DFT results

According to Slack's formula on r2SCAN's elastic constants, hexagonal LuCuO2 in P6_3/mmc, hexagonal has a κ_L (Slack, 300 K) of 2.1 W/mK.